| formula | space group | system | method | result |
|---|---|---|---|---|
| CuAl₂O₄ (copper aluminum oxide) | #74 | double counting: following, bands: pbesol, kelvin: 600 | PBEsol+DMFT at 600 K with no U on the anions | DMFT magnetic-ion character of the band-edge states (lesser of the two edge values, 0 if there is no gap or a broad band defines it) 38 % |
| NbC6 | R-3m | double counting: fixed, bands: pbesol, kelvin: 300 | PBEsol+DMFT at 300 K with a fixed double counting | DMFT magnetic-ion character of the band-edge states (lesser of the two edge values, 0 if there is no gap or a broad band defines it) 0.00 % |
| AcCoO₃ (actinium cobalt oxide) | #15 | double counting: following, kelvin: 600 | PBEsol+DMFT at 600 K | DMFT magnetic-ion character of the band-edge states (lesser of the two edge values, 0 if there is no gap or a broad band defines it) 72 % |
| Co2Pd3CuZn6 | P-3m1 | double counting: fixed, bands: pbesol, kelvin: 600 | PBEsol+DMFT at 600 K with a fixed double counting | DMFT magnetic-ion character of the band-edge states (lesser of the two edge values, 0 if there is no gap or a broad band defines it) 0.00 % |
| CoTi7N8 | Fm-3m | double counting: fixed, bands: pbesol, kelvin: 600 | PBEsol+DMFT at 600 K with a fixed double counting | DMFT magnetic-ion character of the band-edge states (lesser of the two edge values, 0 if there is no gap or a broad band defines it) 0.00 % |
| SrTcO3 | Pm-3m | j: 0.38, double counting: following, bands: pbesol, kelvin: 600 | PBEsol+DMFT at 600 K with J = 0.38 eV | DMFT magnetic-ion character of the band-edge states (lesser of the two edge values, 0 if there is no gap or a broad band defines it) 0.00 % |
| Mn₂RuP₃ (manganese ruthenium phosphide) | #62 | double counting: fixed, bands: r2scan, kelvin: 600 | r²SCAN+DMFT at 600 K with a fixed double counting | DMFT magnetic-ion character of the band-edge states (lesser of the two edge values, 0 if there is no gap or a broad band defines it) 0.00 % |
| intermetallic NbCrMnAl₅ | #107 | double counting: fixed, bands: pbesol, kelvin: 600 | PBEsol+DMFT at 600 K with a fixed double counting | DMFT magnetic-ion character of the band-edge states (lesser of the two edge values, 0 if there is no gap or a broad band defines it) 0.00 % |
| intermetallic MnCuAl₂ | #123 | - | PBEsol+DMFT at 600 K with a fixed double counting | DMFT magnetic-ion character of the band-edge states (lesser of the two edge values, 0 if there is no gap or a broad band defines it) 0.00 %; average long-lived magnetic moment of the Mn atoms from DMFT 2.51 Bohr magnetons |
| TiNb₄Te₂S₆ | #194 | double counting: fixed, kelvin: 600 | PBEsol+DMFT at 600 K with a fixed double counting | DMFT magnetic-ion character of the band-edge states (lesser of the two edge values, 0 if there is no gap or a broad band defines it) 0.00 % |
| B20 FeGe | #198 | double counting: fixed, bands: r2scan, kelvin: 600 | r²SCAN+DMFT at 600 K with a fixed double counting | DMFT magnetic-ion character of the band-edge states (lesser of the two edge values, 0 if there is no gap or a broad band defines it) 0.00 % |
| Mn₂Ti₅N₈ (manganese titanium nitride) | #139 | double counting: following, bands: r2scan, kelvin: 600 | r²SCAN+DMFT at 600 K | DMFT magnetic-ion character of the band-edge states (lesser of the two edge values, 0 if there is no gap or a broad band defines it) 0.00 % |